LDA run on cubic BAs, +1% biaxial strain in the (110) plane finished: calculated direct band gap = 3.092 eV [observed: unstrained BAs (F-43m): smallest direct gap 4.12 eV (298 K, ellipsometry)]
HSE06+D3 run on C4H7BrINS2 (Cc), -4.5% uniaxial strain along [100], other dimensions held finished: calculated direct band gap = 3.644 eV
HSE06 run on Al2In2PAsSb2 (Fmm2) finished: calculated direct band gap = 0.870 eV